{"compound": "TiYAl2O6", "space_group": "P4/mmm", "method": "DFT (PBE)", "remark": "another spin order may be lower", "total moment μ_tot [μB per formula unit]": 1.0}
{"compound": "Li2MnSnS4", "space_group": "Pc", "method": "DFT (r2SCAN)", "remark": "other calculations of this phase find no net moment", "net magnetic moment [μB per formula unit]": 5.00}
{"compound": "LiAu2Sn", "space_group": "Fm-3m", "method": "DFT (r2SCAN)", "magnetic moment [μB per formula unit]": 0.00}
{"compound": "Na2LaPuSe4", "space_group": "P2/m", "method": "r²SCAN+rVV10", "magnetic moment [μB per formula unit]": 0.00}
{"compound": "Ti3NbN4", "space_group": "Pmm2", "method": "AM05", "magnetic moment per formula unit [μB]": 0.08}
{"compound": "Sr2AlH4I3", "space_group": "Pc", "method": "r²SCAN+rVV10", "net moment m per formula unit [μ_B]": 0.00}
{"compound": "NbO2", "space_group": "Pbca", "method": "DFT (r2SCAN)", "total spin moment [μB/formula unit]": 0.00}
{"compound": "Cs2MgHg2S4", "space_group": "Ibam", "method": "r²SCAN+rVV10", "total spin moment [μB per formula unit]": 0.00}
{"compound": "rock salt CoO", "method": "hybrid DFT (HSE06)", "remark": "not the ground state; doubtful: the run may have ended in a false, metastable or unconverged electronic or spin state", "total spin moment [μB/formula unit]": 2.99}
{"compound": "NaLaFeTaO6", "space_group": "F-43m", "method": "revTPSS", "remark": "another spin order may be lower", "magnetic moment [μB per formula unit]": 1.0}
{"compound": "FeTaP2I2", "space_group": "P-6m2", "method": "DFT (LDA)", "remark": "another spin order may be lower", "magnetic moment [μB per formula unit]": 1.14}
{"compound": "HgZn2O3", "space_group": "P21", "method": "r²SCAN+rVV10", "net magnetic moment [μB/formula unit]": 0.00}